1. Sc₄Ir₇Ga₆ in #229: DFT (r2SCAN) volume-specific absorption cross-section σ_abs/V of a small sphere in H₂O (400–700 nm) 9.5 μm²/μm³, volume-specific absorption cross-section σ_abs/V of a small sphere in H₂O (700–1350 nm) 7.0 μm²/μm³
2. PdCuSn4 in I4/mcm: DFT (r2SCAN) volume-specific absorption cross-section σ_abs/V of a small sphere in H₂O (400–700 nm) 9.7 μm²/μm³, volume-specific absorption cross-section σ_abs/V of a small sphere in H₂O (700–1350 nm) 2.5 μm²/μm³
3. Sc₃Rh₄Ga₂ in #164: DFT (r2SCAN) volume-specific absorption cross-section σ_abs/V of a small sphere in H₂O (400–700 nm) 13 μm²/μm³, volume-specific absorption cross-section σ_abs/V of a small sphere in H₂O (700–1350 nm) 4.6 μm²/μm³
4. Ta₃Nb₄Ni₆ in #166: DFT (r2SCAN) volume-specific absorption cross-section σ_abs/V of a small sphere in H₂O (400–700 nm) 12 μm²/μm³, volume-specific absorption cross-section σ_abs/V of a small sphere in H₂O (700–1350 nm) 3.8 μm²/μm³
5. Ce2SnO2 in I4/mmm: DFT (r2SCAN) volume-specific absorption cross-section σ_abs/V of a small sphere in H₂O (400–700 nm) 29 μm²/μm³, volume-specific absorption cross-section σ_abs/V of a small sphere in H₂O (700–1350 nm) 9.3 μm²/μm³
6. NiAuIn2 in Imm2: DFT (r2SCAN) volume-specific absorption cross-section σ_abs/V of a small sphere in H₂O (400–700 nm) 17 μm²/μm³, volume-specific absorption cross-section σ_abs/V of a small sphere in H₂O (700–1350 nm) 4.5 μm²/μm³
7. Sr₄Rh₂Ga₃ in #12: DFT (r2SCAN) volume-specific absorption cross-section σ_abs/V of a small sphere in H₂O (400–700 nm) 26 μm²/μm³, volume-specific absorption cross-section σ_abs/V of a small sphere in H₂O (700–1350 nm) 7.1 μm²/μm³
8. MoZn₂ in #227: DFT (r2SCAN) volume-specific absorption cross-section σ_abs/V of a small sphere in H₂O (400–700 nm) 11 μm²/μm³, volume-specific absorption cross-section σ_abs/V of a small sphere in H₂O (700–1350 nm) 4.1 μm²/μm³
9. Ca₂MgRh₅B₂ in #127: DFT (r2SCAN) volume-specific absorption cross-section σ_abs/V of a small sphere in H₂O (400–700 nm) 22 μm²/μm³, volume-specific absorption cross-section σ_abs/V of a small sphere in H₂O (700–1350 nm) 6.6 μm²/μm³
10. BaPtCuAl₅ in #44: DFT (r2SCAN) volume-specific absorption cross-section σ_abs/V of a small sphere in H₂O (400–700 nm) 14 μm²/μm³, volume-specific absorption cross-section σ_abs/V of a small sphere in H₂O (700–1350 nm) 5.6 μm²/μm³
11. Hg₂In₂ClF in #26: r2SCAN+rVV10 volume-specific absorption cross-section σ_abs/V of a small sphere in H₂O (400–700 nm) 14 μm²/μm³, volume-specific absorption cross-section σ_abs/V of a small sphere in H₂O (700–1350 nm) 2.8 μm²/μm³
12. Y2IrPt3Ge4 in P-4m2: DFT (r2SCAN) volume-specific absorption cross-section σ_abs/V of a small sphere in H₂O (400–700 nm) 18 μm²/μm³, volume-specific absorption cross-section σ_abs/V of a small sphere in H₂O (700–1350 nm) 6.0 μm²/μm³
13. Cu2PtGa in P21/m: DFT (r2SCAN) volume-specific absorption cross-section σ_abs/V of a small sphere in H₂O (400–700 nm) 19 μm²/μm³, volume-specific absorption cross-section σ_abs/V of a small sphere in H₂O (700–1350 nm) 4.2 μm²/μm³
14. CaCu in Cmcm: DFT (r2SCAN) volume-specific absorption cross-section σ_abs/V of a small sphere in H₂O (400–700 nm) 38 μm²/μm³, volume-specific absorption cross-section σ_abs/V of a small sphere in H₂O (700–1350 nm) 6.3 μm²/μm³
15. Y3As2S in Immm: DFT (r2SCAN) volume-specific absorption cross-section σ_abs/V of a small sphere in H₂O (400–700 nm) 8.7 μm²/μm³, volume-specific absorption cross-section σ_abs/V of a small sphere in H₂O (700–1350 nm) 20 μm²/μm³
16. NiAgAu in P4/nmm: DFT (r2SCAN) volume-specific absorption cross-section σ_abs/V of a small sphere in H₂O (400–700 nm) 22 μm²/μm³, volume-specific absorption cross-section σ_abs/V of a small sphere in H₂O (700–1350 nm) 3.6 μm²/μm³